Computed values

Cu2MgF8 in P21/c by r²SCAN => C44 20.3 GPa, C55 43.6 GPa, C66 9.4 GPa, C15 2.4 GPa, C25 3.1 GPa, C35 13.7 GPa
BaSb2 in P21/m by r²SCAN+rVV10 => mean Bader atomic volume of barium 28.5 Å^3, mean Bader atomic volume of antimony 38.7 Å^3
LiGaHfBr6 in P-31c by HSE => calculated bandgap energy 2.79 eV
Sc3ZnAl7Ge in P-1 by r²SCAN => net magnetization 0.00 Bohr magnetons per atom
MnPd5Zn2 in I4/mmm by r²SCAN => per-atom electron population of the occupied Mn(3d) states 5.4, occupied Mn 3d band center relative to the Fermi level -3.17 eV, per-atom electron population of the occupied Pd(4d) states 9.5, occupied Pd 4d band center relative to the Fermi level -2.89 eV, per-atom electron population of the occupied Zn(3d) states 10, occupied Zn 3d band center relative to the Fermi level -7.35 eV
CdMoTeO6 in P-421m, interstitial O, in the growth that favours it most by r²SCAN+rVV10 with HSE06 band edges => formation energy in the 0 charge state with the Fermi level at the valence band maximum 2.36 eV, formation energy in the -1 charge state with the Fermi level at the valence band maximum 4.76 eV, formation energy in the -2 charge state with the Fermi level at the valence band maximum 6.63 eV
Zn2As2O7 in C2/m by r²SCAN => incompressibility 122 GPa
Ti2NbSnN in Cmcm by r²SCAN => Vzz(Ti) 2.33 ×10²¹ V/m², electric field gradient asymmetry η at the titanium nucleus 0.02, magnitude of e²qQ/h at the Ti site 13.9 MHz, highest Ti NQR frequency 2.98 MHz, Vzz(Nb) 13.5 ×10²¹ V/m², electric field gradient asymmetry η at the niobium nucleus 0.29
Hf3Te2 in I4/mmm by Eliashberg theory (on r²SCAN's linear response, with PBEsol's spin-orbit correction) => γ (r2SCAN, with SOC correction if any) 5.85 mJ/(mol K²), anisotropic Eliashberg Tc (r2SCAN, with any spin-orbit correction) 0.3 K, electron-phonon coupling constant 0.37, superconducting Tc within the isotropic approximation to Eliashberg theory 0.0 K, electron–phonon coupling constant times mean square phonon energy (r2SCAN, including any spin–orbit correction) 43 meV², logarithmic average phonon frequency ω_log in r2SCAN, including any spin-orbit correction 8.7 meV
KCmS4 in P4/nbm by r²SCAN shifted to the HSE06 gap => calculated absorption edge offset above Eg 0.79 eV, direct absorption edge (α = 10 μm⁻¹) 3.32 eV, absorption coefficient at 589 nm from direct transitions 0.00 per μm, limiting efficiency of a 0.5-micrometre-thick solar cell based on the direct absorption spectrum 4.4 %
Y3Rh2Ag in P4/mmm, -0.75% biaxial strain in the (001) plane by r²SCAN => strain-induced change in total energy 0.983 meV per atom, average in-plane normal stress (+ tensile, − compressive) -1.127 GPa
Ti4Rh3Pd in Pmma by r²SCAN => average net Bader charge per Ti atom 1.41 e, average net Bader charge per Rh atom -1.46 e, average net Bader charge per Pd atom -1.27 e
MnAlB in C2/m, +3.6% biaxial strain in the (001) plane, other dimensions held by AM05 => D(E) averaged from about 0.2 eV below to about 0.2 eV above EF 0.303 states/eV per atom
SbSe2 in C2/m, no spin by r²SCAN+rVV10 => ΔEf -0.22 eV atom⁻¹
YAu2In2 in I4/mmm by PET-OMat-S (machine-learned potential) (remark: doubtful: the cell is unstable against strain in DFT) => isotropic shear modulus μ (Hill approximation) 15.51 GPa, Hill-averaged Young's modulus 43.86 GPa, elastic stiffness c11 99.88 GPa, elastic stiffness c12 97.11 GPa, elastic stiffness c13 54.10 GPa, elastic stiffness c33 149.9 GPa
Mg3PN in Pm-3m by r²SCAN => ΔEf -0.88 eV atom⁻¹
C15H22O in P21 by HSE => calculated bandgap energy 4.66 eV
AgInCr4Se8 in F-43m, at 300 K by r²SCAN => phonon frequency at which cumulative κ_lat reaches 50% of the total 33 cm^-1, phonon frequency at which cumulative κ_lat reaches 90% of the total 97 cm^-1
Ca4P6O19 in P-1, C on O's site, site 2i at 0.39 0.73 0.72 by DD-RSH-CAM => (-/2-) double acceptor level above the valence band 6.46 eV, (-/2-) double acceptor level below the conduction band 3.67 eV
La2InGe2 in P4/mbm by r²SCAN => color coordinate L* 78, a* 0.00, CIELAB yellow-blue coordinate b* 4, CIE 1976 a,b chroma 4
Zr3Ni2AuZn3 in P-62m by r²SCAN => C11 226 GPa, C12 95.2 GPa, C13 116 GPa, C33 175 GPa, C44 72.1 GPa
WB2 on top of H-terminated diamond(111) by r²SCAN with HSE06 band edges (remark: this method failed its lab check) => n-type Schottky barrier 4.81 eV, p-type Schottky barrier 0.48 eV
C16H12Ag2N8 in P-1, holes by HSE06 + spin-orbit coupling => Seebeck coefficient at 900 K and a carrier concentration of 1e+18 cm⁻³ 714 μV K⁻¹, Seebeck coefficient at 900 K and a carrier concentration of 1e+19 cm⁻³ 516 μV K⁻¹, Seebeck coefficient at 900 K and a carrier concentration of 1e+20 cm⁻³ 318 μV K⁻¹, Seebeck coefficient at 900 K and a carrier concentration of 1e+21 cm⁻³ 120 μV K⁻¹
YAuGa6 in P4/mmm by r²SCAN => optical absorption per unit volume of a small spherical particle in water between 400 and 700 nm 10 μm²/μm³, optical absorption per unit volume of a small spherical particle in water between 700 and 1350 nm 3.5 μm²/μm³
Ra2SiSb4 in I-42d by r²SCAN => D_calc 5.99 g cm⁻³, energy above the lowest-energy combination of other phases 52 meV per atom, E_coh 3.18 eV atom⁻¹
Hf2CoCu in Fm-3m by r²SCAN => interband contribution to ε2 at 0.5 eV 29, interband contribution to ε2 at 0.75 eV 41, interband contribution to ε2 at 1 eV 32, interband contribution to ε2 at 1.25 eV 24, interband contribution to ε2 at 1.5 eV 16, interband contribution to ε2 at 2 eV 18
KIrS2 in R3m by GGA-PBEsol => elastic stiffness c13 41.25 GPa, elastic stiffness c33 98.12 GPa, elastic stiffness c44 29.50 GPa, Voigt-Reuss-Hill Poisson ratio ν_VRH 0.279, vL (polycrystal) 4.585 km s⁻¹, speed of sound (shear waves, polycrystal) 2.541 km s⁻¹
quartz (silicon(IV) oxide) in P3221, Zr_Si–K_i complex by HSE (remark: the host may rearrange around Zr_Si–K_i(-1); Zr_Si–K_i(-1) may not be converged) => (+/-) transition level above the valence band 6.48 eV, (+/-) transition level below the conduction band 1.30 eV
Ru2Rh4Pt3 in C2/m by r²SCAN => ħω_p 5.57 eV, rms electron group velocity at EF 4.20 ×10⁵ m/s, product of resistivity and mean free path 7.32 ×10⁻¹⁶ Ω m², minimum plasma energy ħω_p 4.90 eV, ωp,max 5.92 eV, ρλ product along the best axis 6.39 ×10⁻¹⁶ Ω m²
rhombohedral PdCoO2(01-12)/orthorhombic Sr2Ta2O7(010) stack by r²SCAN+rVV10 => minimum distance across the interface d_min 1.95 Å, dipole potential step across the interface 1.91 eV
Li5CuF8 in R-3m by r²SCAN => VB1–VB2 splitting in the spin channel of the VBM 0.00 eV
RbHIBr in Pm by r²SCAN+rVV10 => calculated direct band gap with SOC 4.15 eV